Crystal; Symmetry; Theory; Remark; Net moment [μB/formula unit]
SmPdGe; Pnma; r2SCAN meta-GGA; 4f moments left out; 0.00
Ni3Ga2Ge; P6/mmm; r2SCAN meta-GGA; -; 0.00
SrPb2Bi2; Cmcm, no. 63; r2SCAN+rVV10; -; 0.00
Fe6CoAl; R-3m; r2SCAN meta-GGA; -; 17.06
K3GdI6; C2, no. 5; r2SCAN+rVV10; -; 7.0
LiScZrO4; P21, no. 4; r2SCAN meta-GGA; -; 0.00
Pt5AuS8; F-43m, no. 216; r2SCAN meta-GGA; -; 0.00
Ge4Si3H2Se3Cl6; P21/c, no. 14; r2SCAN+rVV10; -; 0.00
HfTiNi6; P-6m2, no. 187; r2SCAN meta-GGA; -; 0.00
Y5Bi3; P63/mcm, no. 193; r2SCAN+rVV10; the magnetic order is undecided; 1.26
C12H10Br6CuN2O2; P21/c; r2SCAN+rVV10; -; 1.00
V3MoO6; R3, no. 146; r2SCAN+U; -; 0.00
CsAuSe; Cmcm, no. 63; HSE06 hybrid DFT; -; 0.00
Ba3TiSnS7; P63, no. 173; r2SCAN meta-GGA; -; 0.00
Mg2CoAs2O8; P-1, no. 2; HSE06 hybrid DFT; another spin order may be lower; 3.00
Fe8RuSe15; R3, no. 146; r2SCAN meta-GGA; -; 0.00
Ir3Ga3Ge4; Im-3m, no. 229; r2SCAN meta-GGA; -; 0.00
LiTlUTe3; Cmcm, no. 63; r2SCAN+rVV10; -; 0.00
Pt3O4; Pm-3n, no. 223; r2SCAN meta-GGA; -; 0.00
Na4Cu3FeO8; P2/m, no. 10; r2SCAN+U; the magnetic order is undecided; 0.08
CsLiHfSe3; Cmcm, no. 63; r2SCAN meta-GGA; -; 0.00
Fe7Co4Si5; I-42m, no. 121; r2SCAN meta-GGA; -; 16.11
NbI3; C2/m, no. 12; r2SCAN+rVV10; -; 0.00
RbSb; P21/c, no. 14; r2SCAN+rVV10; -; 0.00
PdNi3; R-3m, no. 166; vdW-DF2; -; 2.06
Mn2FeGe; P4/mmm, no. 123; DFT-LDA; other calculations of this phase find no net moment; 5.56
Yb2Ti2O7; Fd-3m; vdW-DF2; -; 1.99
HfGe2; Cmcm, no. 63; r2SCAN+rVV10; -; 0.00
Mn2Co4AlGe; R-3m; optB88-vdW; -; 9.00
Sc2Au; Pnma, no. 62; r2SCAN meta-GGA; -; 0.00
Na3LuF6; R3, no. 146; r2SCAN meta-GGA; -; 0.00
ScCoGa; C2/m; r2SCAN meta-GGA; -; 0.00